| compound | space group | theory | result |
|---|---|---|---|
| Cd5SeTe4 | #82 | GGA-PBEsol | unit cell volume (20 atoms) 658.5 Å³ |
| TiZrHf4N4 | #6 | GGA-PBEsol | unit cell volume 133.4 Å³; number of formula units Z 1 |
| PbClBr | P3m1 | r2SCAN+rVV10 | unit cell volume 98.63 Å³; number of atoms in the cell 3 |
| Lu4Si3GeO14 | R-3m | GGA-PBEsol | unit cell volume (hexagonal axes) 663.0 Å³; number of formula units Z 3; volume per atom 10.04 Å³ |
| AlAg6Ti | #25 | EAM (force field) | unit cell volume (8 atoms) 137.6 Å³ |
| Li2Rb2SeTe | #99 | r2SCAN meta-GGA | unit cell volume 177.2 Å³; number of formula units Z 1 |
| PbCd3SSe3 | Pmm2 | GGA-PBEsol | unit cell volume (Z = 1) 236.1 Å³ |
| Po2Se | #186 | r2SCAN+rVV10 | unit cell volume (Z = 2) 196.8 Å³ |
| PdNb6Ta5 | #71 | GGA-PBEsol | unit cell volume 415.4 Å³; number of atoms in the cell 24 |
| NiSi2 | Fm-3m | GAM | unit cell volume 151.1 Å³; number of formula units Z 4 |
| Li2GeMoO6 | #148 | optB88-vdW | unit cell volume (hexagonal axes) 296.1 Å³; number of atoms in the cell 30 |
| NbVCN | P3m1 | SevenNet-0 (machine-learned potential) | unit cell volume (4 atoms) 41.70 Å³ |